{"formula": "4H-SiC", "xc": "r²SCAN, on the structure from r²SCANh", "electronic contribution to the dielectric constant (r2SCAN)": 6.60, "measured": "electronic permittivity 6.78 (4H, along c)"}